DFT results

Compound; Symmetry; Method; Calculated band gap [eV]
SrCaPd4In2; P-6m2; r2SCAN; 0.00